Computed values

TaSb3O8 (Pc) / r²SCAN / highest polar longitudinal frequency 883 cm-1
Rb8AuMo8Sb7O48 (C2) / r²SCAN / volume 15.3 Å³/atom
Ga5P4Sb (I-4) / BEEF-vdW (remark: doubtful) / mean electron effective mass 0.09 m_e
AgBiFe2O6(O2) (P1) / r2SCAN+U / energy above hull 156 meV/atom / density 5.92 g/cm³ / formation energy with spin-orbit coupling -0.852 eV/atom
Ti4Bi3 (I-43d) / r²SCAN / field gradient Vzz (Ti) 0.20 ×10²¹ V/m² / field gradient's asymmetry (Ti) 0.00 / quadrupole coupling size (Ti) 1.17 MHz / highest NQR line (Ti) 0.250 MHz / field gradient Vzz (Bi) 5.09 ×10²¹ V/m² / field gradient's asymmetry (Bi) 0.00
ScAlO3 (P21/m), hole carriers / r2SCAN+SOC / Seebeck coefficient at 300 K (doping 1e+18 per cm³) 756 μV/K / Seebeck coefficient at 300 K (doping 1e+19 per cm³) 558 μV/K / Seebeck coefficient at 300 K (doping 1e+20 per cm³) 361 μV/K / Seebeck coefficient at 300 K (doping 1e+21 per cm³) 175 μV/K
Y3MgNi2 (P4/mmm) / r²SCAN / field gradient Vzz (Mg) -0.62 ×10²¹ V/m² / field gradient's asymmetry (Mg) 0.00 / quadrupole coupling size (Mg) 3.00 MHz / highest NQR line (Mg) 0.901 MHz / field gradient Vzz (Ni) 0.48 ×10²¹ V/m² / field gradient's asymmetry (Ni) 0.00
KTl2TbCl6 (P21/c) / r2SCAN+rVV10 / formation energy -2.05 eV/atom
LiCuScF6 (P42nm) / HSE / calculated least direct gap 4.55 eV
Mn2ZrGe4O12 (P4/nbm), at 600 K / r2SCAN+U / lattice thermal conductivity within one 100 nm grain (a) 1.9 W/(m K) / lattice thermal conductivity within one 100 nm grain (b) 1.9 W/(m K) / lattice thermal conductivity within one 100 nm grain (c) 2.3 W/(m K)
YNi2Si3 (I4/mmm) / r²SCAN / colour CIELAB (L*) 70 / colour CIELAB (a*) 8 / colour CIELAB (b*) -2 / colour CIELAB (C*) 8
Sr2TbAlSe5 (Cmc21), Al antisite on the Tb site / r2SCAN+rVV10 with HSE06 band edges (remark: 4f levels left out) / transition level above valence band (+1/0) 0.25 eV / transition level below conduction band (+1/0) 2.21 eV
Sr3BN3 (P4/mmm), interstitial H / DD-RSH-CAM / transition level below conduction band (+1/0) 0.01 eV
Sc5O7 (31-1) (C2/m) / r2SCAN+rVV10 / surface energy 1.52 J/m2
ZnFe2O4 (P3m1) / r2SCAN+U / energy above hull 5 meV/atom / density 5.32 g/cm³; vs observed: ZnFe2O4 (Fd-3m): density = 5.34 g/cm³
CdIn2PbO6 (R3) / r²SCAN / volume 13.3 Å³/atom
MgTi4SnC2 (P-6m2) / r²SCAN / permittivity at 633 nm (ε1) -0.02 / permittivity at 633 nm (ε2) 17
I4/mcm TiSb2(112) on I4/mmm Pt2Si(101) / r2SCAN+rVV10 / work of separation 1.93 J/m² / shortest distance across 2.58 Å / contact potential -0.521 eV
Sr4ZnGa2 (I4/mmm) / r²SCAN / nearest neighbours (Sr–Ga) 3.36 Å / nearest neighbours (Sr–Zn) 3.36 Å
Cu2In2SeS3 (C2), N substituting for S, site 2b at 0 0.21 0.5 / r2SCAN with HSE06 band edges / transition level above valence band (0/-1) 0.18 eV / transition level below conduction band (0/-1) 0.91 eV
Zn2SSe (I41/amd), at 2 GPa / PBEsol+D3(BJ) / density of states within about 0.2 eV of the Fermi level 0.298 states/eV per atom
C1b MnAuSn / r²SCAN / bulk modulus 91 GPa
LiOsCl6 (C2/m), neutral Li-on-Os antisite, 32-atom cell, from the pure elements / rVV10 / formation energy 1.68 eV
TlFeCr2O8 (C2/m) / r2SCAN+U / sizes of spin moments (with spin-orbit coupling, Fe) 3.98 μB
AgTiF5 (Immm), hole carriers / HSE06+SOC / Seebeck coefficient at 300 K (doping 1e+18 per cm³) 759 μV/K / Seebeck coefficient at 300 K (doping 1e+19 per cm³) 561 μV/K / Seebeck coefficient at 300 K (doping 1e+20 per cm³) 364 μV/K / Seebeck coefficient at 300 K (doping 1e+21 per cm³) 178 μV/K
α-B, interstitial Cu, in the growth that favours it most / r2SCAN with HSE06 band edges (remark: further charges may be stable) / formation energy with Fermi level in mid gap 2.13 eV
Tl3PuF7 (Cm) / HSE / calculated least direct gap 3.16 eV
Ba2CaSi2O6 (R-3m) / r²SCAN / field gradient Vzz (Ba) 14.0 ×10²¹ V/m² / field gradient's asymmetry (Ba) 0.00 / quadrupole coupling size (Ba) 79.7 MHz / highest NQR line (Ba) 39.8 MHz / field gradient Vzz (Ca) 0.09 ×10²¹ V/m² / field gradient's asymmetry (Ca) 0.00
CeOHI (R-3m) / MACE-MPA-0+D3(BJ) (machine-learned potential) / elastic constant C11 139.9 GPa / elastic constant C12 31.59 GPa / elastic constant C13 -2.83 GPa / elastic constant C33 2.44 GPa / elastic constant C44 -4.83 GPa
CaCoNiAs2 (I-4m2) / r²SCAN / field gradient Vzz (Ca) -0.61 ×10²¹ V/m² / field gradient's asymmetry (Ca) 0.00 / quadrupole coupling size (Ca) 0.601 MHz / highest NQR line (Ca) 0.129 MHz / field gradient Vzz (Co) -3.92 ×10²¹ V/m² / field gradient's asymmetry (Co) 0.00
a-Sn0.52Ga0.24Zn0.24Ox / r²SCAN (remark: a learned potential made the glass) / static dielectric constant 13.377
Y4PSeS2 (P2/m) / r²SCAN / mean Bader basin volume (Y) 15.4 Å³ / mean Bader basin volume (P) 30.1 Å³ / mean Bader basin volume (Se) 30.7 Å³ / mean Bader basin volume (S) 27.9 Å³